| crystal | symmetry | system | method | result |
|---|---|---|---|---|
| Y₂CSe | R3̄m, #166 | at 600 K | r2SCAN | median free path (heat carriers) 10 nm; median speed (heat carriers) 2.9 km/s; median lifetime (heat carriers) 3.9 ps |
| AgMnO₂ | C2/m, #12 | at 300 K | r²SCAN+U | median free path (heat carriers) 52 nm; median speed (heat carriers) 3.8 km/s; median lifetime (heat carriers) 14 ps |
| FeGa₃ | P4₂/mnm, #136 | at 600 K | r2SCAN | median free path (heat carriers) 25 nm; median speed (heat carriers) 2.7 km/s; median lifetime (heat carriers) 8.1 ps |
| RhSeF | P3m1, #156 | at 300 K | r²SCAN+rVV10 | median free path (heat carriers) 40 nm; median speed (heat carriers) 2.8 km/s; median lifetime (heat carriers) 12 ps |
| Al2SbAs | P-4m2 | at 600 K | r²SCAN+rVV10 | median free path (heat carriers) 130 nm; median speed (heat carriers) 2.6 km/s; median lifetime (heat carriers) 49 ps |
| MgHgS₂ | P3m1, #156 | at 300 K | r2SCAN | median free path (heat carriers) 14 nm; median speed (heat carriers) 2.8 km/s; median lifetime (heat carriers) 4.6 ps |
| Sr3Ga2P4 | C2/c | at 300 K | r2SCAN | median free path (heat carriers) 42 nm; median speed (heat carriers) 2.7 km/s; median lifetime (heat carriers) 13 ps |
| CaLaGaO₄ | Pnma, #62 | at 600 K | r2SCAN | median free path (heat carriers) 24 nm; median speed (heat carriers) 2.8 km/s; median lifetime (heat carriers) 8.1 ps |
| CdGaSbTe | R3m | at 600 K | r²SCAN+rVV10 | median free path (heat carriers) 21 nm; median speed (heat carriers) 1.8 km/s; median lifetime (heat carriers) 12 ps |
| Zr₂N₂Se | P6₃/mmc, #194 | at 600 K | r2SCAN | median free path (heat carriers) 20 nm; median speed (heat carriers) 3.1 km/s; median lifetime (heat carriers) 5.9 ps |
| NASICON-type MgTi₄(PO₄)₆ | - | at 600 K | r2SCAN | median free path (heat carriers) 6.3 nm; median speed (heat carriers) 3.5 km/s; median lifetime (heat carriers) 1.3 ps |
| BaMg₂(AsO₄)₂ | R3̄, #148 | at 600 K | r2SCAN | median free path (heat carriers) 4.0 nm; median speed (heat carriers) 2.6 km/s; median lifetime (heat carriers) 1.4 ps |
| BaTm₂ZnO₅ | Pnma, #62 | at 300 K | r2SCAN | median free path (heat carriers) 48 nm; median speed (heat carriers) 2.8 km/s; median lifetime (heat carriers) 16 ps |
| SrNi₂TeO₆ | R3, #146 | at 300 K | r²SCAN+U | median free path (heat carriers) 47 nm; median speed (heat carriers) 3.2 km/s; median lifetime (heat carriers) 12 ps |
| AgSO₄ | P1̄, #2 | at 300 K | r2SCAN | median free path (heat carriers) 13 nm; median speed (heat carriers) 2.5 km/s |
| Ca2P2O7 | P21/c | at 300 K | r2SCAN | median free path (heat carriers) 3.5 nm; median speed (heat carriers) 2.6 km/s; median lifetime (heat carriers) 1.3 ps |
| Ba₂ZnTeO₆ | Fm3̄m, #225 | at 300 K | r2SCAN | median free path (heat carriers) 16 nm; median speed (heat carriers) 3.0 km/s; median lifetime (heat carriers) 5.3 ps |
| SrLu₂O₄ | Pnma, #62 | at 600 K | r2SCAN | median free path (heat carriers) 14 nm; median speed (heat carriers) 2.6 km/s; median lifetime (heat carriers) 5.1 ps |
| CaMg₂SbN | P4/mmm, #123 | at 600 K | r2SCAN | median free path (heat carriers) 3.5 nm; median speed (heat carriers) 3.1 km/s; median lifetime (heat carriers) 1.5 ps |
| SrYO(BO3) | Pnma | at 600 K | r2SCAN | median free path (heat carriers) 8.2 nm; median speed (heat carriers) 2.6 km/s; median lifetime (heat carriers) 2.6 ps |
| GaVO₄ | Cmcm, #63 | at 600 K | r2SCAN | median free path (heat carriers) 21 nm; median speed (heat carriers) 3.5 km/s; median lifetime (heat carriers) 5.4 ps |
| Cr₂SeS₃ | P3m1, #156 | at 300 K | r²SCAN+rVV10 | median free path (heat carriers) 94 nm; median speed (heat carriers) 3.3 km/s; median lifetime (heat carriers) 20 ps |
| Sr2MnHfSe5 | Cmc21 | at 600 K | r²SCAN+rVV10 | median free path (heat carriers) 6.5 nm; median speed (heat carriers) 1.7 km/s; median lifetime (heat carriers) 3.6 ps |
| YMoN₃ | Cmcm, #63 | at 300 K | r2SCAN | median free path (heat carriers) 48 nm; median speed (heat carriers) 3.4 km/s; median lifetime (heat carriers) 12 ps |
| BaLu2O4 | Fd-3m | at 600 K | r2SCAN | median free path (heat carriers) 39 nm; median speed (heat carriers) 2.3 km/s; median lifetime (heat carriers) 13 ps |
| MgGa₂TeSe₃ | P1, #1 | at 300 K | r²SCAN+rVV10 | median free path (heat carriers) 83 nm; median speed (heat carriers) 2.0 km/s; median lifetime (heat carriers) 37 ps |
| ZnSc₂S₄ | Fd3̄m, #227 | at 300 K | r2SCAN | median free path (heat carriers) 130 nm; median speed (heat carriers) 3.1 km/s; median lifetime (heat carriers) 42 ps |
| Ba₃Cu₂O₄F₂ | I4/mmm, #139 | at 300 K | r2SCAN | median free path (heat carriers) 7.3 nm; median speed (heat carriers) 2.5 km/s; median lifetime (heat carriers) 4.2 ps |
| In₂SnO₅ | Cmcm, #63 | at 300 K | r2SCAN | median free path (heat carriers) 53 nm; median speed (heat carriers) 3.0 km/s; median lifetime (heat carriers) 15 ps |
| AgMg₂AlSe₄ | I4̄2m, #121 | at 300 K | r²SCAN+rVV10 | median free path (heat carriers) 63 nm; median speed (heat carriers) 1.9 km/s; median lifetime (heat carriers) 32 ps |
| BaSr₂S₃ | P3̄m1, #164 | at 300 K | r²SCAN+rVV10 | median free path (heat carriers) 42 nm; median speed (heat carriers) 2.4 km/s; median lifetime (heat carriers) 19 ps |
| NiIn₂GeO₆ | R3, #146 | at 300 K | r²SCAN+U | median free path (heat carriers) 92 nm; median speed (heat carriers) 3.3 km/s; median lifetime (heat carriers) 21 ps |